At the r²SCAN shifted to the HSE06 gap level, Ca4SbAsO (space group I4mm) shows a calculated offset of the absorption onset above the band gap of 0.23 eV, an energy at which direct absorption first reaches 10 per micrometre of 2.68 eV, a coefficient of direct absorption for 589 nm light of 3.7 per μm and an ideal solar cell efficiency for a 0.5 μm thick absorber with direct absorption only of 18.7 %.
According to r²SCAN shifted to the HSE06 gap, BaZn2P2 (space group P-3m1) has a calculated offset of the absorption onset above the band gap of 0.78 eV, an energy at which direct absorption first reaches 10 per micrometre of 2.23 eV, a coefficient of direct absorption for 589 nm light of 2.2 per μm and an ideal solar cell efficiency for a 0.5 μm thick absorber with direct absorption only of 14.3 %.
According to r²SCAN shifted to the HSE06 gap, Mg2CoN2 (space group C2/m) has a calculated offset of the absorption onset above the band gap of 0.15 eV, an energy at which direct absorption first reaches 10 per micrometre of 2.52 eV, a coefficient of direct absorption for 589 nm light of 0.00 per μm and an ideal solar cell efficiency for a 0.5 μm thick absorber with direct absorption only of 14.1 %.
At the r²SCAN+U shifted to the HSE06 gap level, MnPt3O6 (space group Cmmm) shows a calculated offset of the absorption onset above the band gap of 0.19 eV, an energy at which direct absorption first reaches 10 per micrometre of 1.70 eV and an ideal solar cell efficiency for a 0.5 μm thick absorber with direct absorption only of 28.0 %.
According to r²SCAN shifted to the HSE06 gap, TaNbIr2Ge2 (space group Pm) has a calculated offset of the absorption onset above the band gap of 0.77 eV, an energy at which direct absorption first reaches 10 per micrometre of 2.46 eV, a coefficient of direct absorption for 589 nm light of 0.31 per μm and an ideal solar cell efficiency for a 0.5 μm thick absorber with direct absorption only of 12.3 %.
At the r²SCAN shifted to the HSE06 gap level, SrTiIrO6 (space group P312) shows a calculated offset of the absorption onset above the band gap of 0.08 eV, an energy at which direct absorption first reaches 10 per micrometre of 2.29 eV, a coefficient of direct absorption for 589 nm light of 0.00 per μm and an ideal solar cell efficiency for a 0.5 μm thick absorber with direct absorption only of 18.2 %.
At the r²SCAN+U shifted to the HSE06 gap level, CaMn2SnO6 (space group R3) shows a calculated offset of the absorption onset above the band gap of 0.25 eV, an energy at which direct absorption first reaches 10 per micrometre of 1.94 eV, a coefficient of direct absorption for 589 nm light of 19 per μm and an ideal solar cell efficiency for a 0.5 μm thick absorber with direct absorption only of 21.2 %.
At the r²SCAN shifted to the HSE06 gap level, YZn3P3 (space group P63/mmc) shows a calculated offset of the absorption onset above the band gap of 1.28 eV, an energy at which direct absorption first reaches 10 per micrometre of 2.41 eV, a coefficient of direct absorption for 589 nm light of 1.8 per μm and an ideal solar cell efficiency for a 0.5 μm thick absorber with direct absorption only of 5.7 %.
According to r²SCAN+rVV10 shifted to the HSE06 gap, LiPdH2F8 (space group P-1) has a calculated offset of the absorption onset above the band gap of 0.10 eV, an energy at which direct absorption first reaches 10 per micrometre of 1.72 eV and an ideal solar cell efficiency for a 0.5 μm thick absorber with direct absorption only of 23.2 %.
At the r²SCAN+rVV10 shifted to the HSE06 gap level, InIrSe3 (space group R-3) shows a calculated offset of the absorption onset above the band gap of 0.37 eV, an energy at which direct absorption first reaches 10 per micrometre of 1.28 eV, a coefficient of direct absorption for 589 nm light of 27 per μm and an ideal solar cell efficiency for a 0.5 μm thick absorber with direct absorption only of 19.1 %.
At the r²SCAN+U+rVV10 shifted to the HSE06 gap level, Na2MnNpCl8 (space group P2/m) shows a calculated offset of the absorption onset above the band gap of 0.32 eV, an energy at which direct absorption first reaches 10 per micrometre of 5.16 eV, a coefficient of direct absorption for 589 nm light of 0.00 per μm and an ideal solar cell efficiency for a 0.5 μm thick absorber with direct absorption only of 6.6 %.
At the r²SCAN+rVV10 shifted to the HSE06 gap level, Rb2HfSe3 (space group Cmcm) shows a calculated offset of the absorption onset above the band gap of 0.02 eV, an energy at which direct absorption first reaches 10 per micrometre of 2.47 eV, a coefficient of direct absorption for 589 nm light of 0.00 per μm and an ideal solar cell efficiency for a 0.5 μm thick absorber with direct absorption only of 16.1 %.
According to r²SCAN+rVV10 shifted to the HSE06 gap, Rb5Au2OCl (space group Immm) has a calculated offset of the absorption onset above the band gap of 0.72 eV, an energy at which direct absorption first reaches 10 per micrometre of 2.98 eV, a coefficient of direct absorption for 589 nm light of 0.44 per μm and an ideal solar cell efficiency for a 0.5 μm thick absorber with direct absorption only of 12.0 %.
According to r²SCAN+rVV10 shifted to the HSE06 gap, C18H8O2S2 (space group P2_1/c) has a calculated offset of the absorption onset above the band gap of 0.38 eV, an energy at which direct absorption first reaches 10 per micrometre of 2.27 eV, a coefficient of direct absorption for 589 nm light of 0.00 per μm and an ideal solar cell efficiency for a 0.5 μm thick absorber with direct absorption only of 14.8 %.
According to r²SCAN shifted to the HSE06 gap, HgPa2F9 (space group P6/mmm) has a calculated offset of the absorption onset above the band gap of 0.06 eV, an energy at which direct absorption first reaches 10 per micrometre of 0.38 eV, a coefficient of direct absorption for 589 nm light of 1.4 per μm and an ideal solar cell efficiency for a 0.5 μm thick absorber with direct absorption only of 3.3 %.
At the r²SCAN+rVV10 shifted to the HSE06 gap level, WMoTe2Se2 (space group P-6m2) shows a calculated offset of the absorption onset above the band gap of 0.55 eV, an energy at which direct absorption first reaches 10 per micrometre of 1.72 eV, a coefficient of direct absorption for 589 nm light of 26 per μm and an ideal solar cell efficiency for a 0.5 μm thick absorber with direct absorption only of 19.4 %.
According to r²SCAN shifted to the HSE06 gap, Ca2In2O5 (space group Pnma) has a calculated offset of the absorption onset above the band gap of 0.78 eV, an energy at which direct absorption first reaches 10 per micrometre of 4.07 eV, a coefficient of direct absorption for 589 nm light of 0.00 per μm and an ideal solar cell efficiency for a 0.5 μm thick absorber with direct absorption only of 1.2 %.
According to r²SCAN+U shifted to the HSE06 gap, HgFeF6 (space group P-1) has a calculated offset of the absorption onset above the band gap of 0.13 eV, an energy at which direct absorption first reaches 10 per micrometre of 2.44 eV, a coefficient of direct absorption for 589 nm light of 0.00 per μm and an ideal solar cell efficiency for a 0.5 μm thick absorber with direct absorption only of 14.0 %.
At the r²SCAN+U shifted to the HSE06 gap level, BaV10O15 (space group Cmce) shows a calculated offset of the absorption onset above the band gap of 0.02 eV, an energy at which direct absorption first reaches 10 per micrometre of 2.04 eV, a coefficient of direct absorption for 589 nm light of 18 per μm and an ideal solar cell efficiency for a 0.5 μm thick absorber with direct absorption only of 25.2 %.
At the r²SCAN+rVV10 shifted to the HSE06 gap level, Sr2CaP2 (space group Cmc2_1) shows a calculated offset of the absorption onset above the band gap of 0.03 eV, an energy at which direct absorption first reaches 10 per micrometre of 2.94 eV, a coefficient of direct absorption for 589 nm light of 0.00 per μm and an ideal solar cell efficiency for a 0.5 μm thick absorber with direct absorption only of 18.7 %.
According to r²SCAN shifted to the HSE06 gap, MgGa2TeS6 (space group C2/c) has a calculated offset of the absorption onset above the band gap of 0.10 eV, an energy at which direct absorption first reaches 10 per micrometre of 2.72 eV, a coefficient of direct absorption for 589 nm light of 0.00 per μm and an ideal solar cell efficiency for a 0.5 μm thick absorber with direct absorption only of 14.0 %.
According to r²SCAN+rVV10 shifted to the HSE06 gap, SrCa2AsCl3 (space group P4/mmm) has a calculated offset of the absorption onset above the band gap of 0.05 eV, an energy at which direct absorption first reaches 10 per micrometre of 3.02 eV, a coefficient of direct absorption for 589 nm light of 0.00 per μm and an ideal solar cell efficiency for a 0.5 μm thick absorber with direct absorption only of 13.8 %.
According to r²SCAN+U+rVV10 shifted to the HSE06 gap, CsMn2GeCl8 (space group P-3) has a calculated offset of the absorption onset above the band gap of 0.93 eV, an energy at which direct absorption first reaches 10 per micrometre of 2.25 eV, a coefficient of direct absorption for 589 nm light of 4.0 per μm and an ideal solar cell efficiency for a 0.5 μm thick absorber with direct absorption only of 10.2 %.
According to r²SCAN+rVV10 shifted to the HSE06 gap, Hg2CdS3 (space group Cmc2_1) has a calculated offset of the absorption onset above the band gap of 0.03 eV, an energy at which direct absorption first reaches 10 per micrometre of 2.44 eV, a coefficient of direct absorption for 589 nm light of 8.4 per μm and an ideal solar cell efficiency for a 0.5 μm thick absorber with direct absorption only of 30.7 %.
At the r²SCAN shifted to the HSE06 gap level, CsKF3 (space group P2_1/m) shows a calculated offset of the absorption onset above the band gap of 0.00 eV, an energy at which direct absorption first reaches 10 per micrometre of 3.27 eV, a coefficient of direct absorption for 589 nm light of 0.00 per μm and an ideal solar cell efficiency for a 0.5 μm thick absorber with direct absorption only of 2.0 %.
According to r²SCAN+rVV10 shifted to the HSE06 gap, Ba3TaAs3O (space group Pnma) has a calculated offset of the absorption onset above the band gap of 0.20 eV, an energy at which direct absorption first reaches 10 per micrometre of 2.06 eV, a coefficient of direct absorption for 589 nm light of 13 per μm and an ideal solar cell efficiency for a 0.5 μm thick absorber with direct absorption only of 23.5 %.
At the r²SCAN+rVV10 shifted to the HSE06 gap level, PbBi2Se4 (space group R-3m) shows a calculated offset of the absorption onset above the band gap of 0.55 eV, an energy at which direct absorption first reaches 10 per micrometre of 1.80 eV, a coefficient of direct absorption for 589 nm light of 18 per μm and an ideal solar cell efficiency for a 0.5 μm thick absorber with direct absorption only of 20.3 %.
According to r²SCAN shifted to the HSE06 gap, CoSbP (space group P2_1/c) has a calculated offset of the absorption onset above the band gap of 0.75 eV, an energy at which direct absorption first reaches 10 per micrometre of 1.31 eV, a coefficient of direct absorption for 589 nm light of 32 per μm and an ideal solar cell efficiency for a 0.5 μm thick absorber with direct absorption only of 2.4 %.
According to r²SCAN+rVV10 shifted to the HSE06 gap, AgInTeS (space group I2_12_12_1) has a calculated offset of the absorption onset above the band gap of 0.04 eV, an energy at which direct absorption first reaches 10 per micrometre of 2.45 eV, a coefficient of direct absorption for 589 nm light of 6.4 per μm and an ideal solar cell efficiency for a 0.5 μm thick absorber with direct absorption only of 31.3 %.
According to r²SCAN+rVV10 shifted to the HSE06 gap, Cs2Li2PuS4 (space group C2/m) has a calculated offset of the absorption onset above the band gap of 0.35 eV, an energy at which direct absorption first reaches 10 per micrometre of 2.39 eV, a coefficient of direct absorption for 589 nm light of 0.34 per μm and an ideal solar cell efficiency for a 0.5 μm thick absorber with direct absorption only of 16.3 %.
According to r²SCAN+rVV10 shifted to the HSE06 gap, C17H14O7 (space group P-1) has a calculated offset of the absorption onset above the band gap of 0.03 eV, an energy at which direct absorption first reaches 10 per micrometre of 2.75 eV, a coefficient of direct absorption for 589 nm light of 0.00 per μm and an ideal solar cell efficiency for a 0.5 μm thick absorber with direct absorption only of 8.3 %.
At the r²SCAN shifted to the HSE06 gap with spin–orbit coupling level, CaSb2Te4 (space group R-3m) shows a calculated offset of the absorption onset above the band gap of 0.13 eV, an energy at which direct absorption first reaches 10 per micrometre of 1.29 eV, a coefficient of direct absorption for 589 nm light of 40 per μm and an ideal solar cell efficiency for a 0.5 μm thick absorber with direct absorption only of 15.2 %.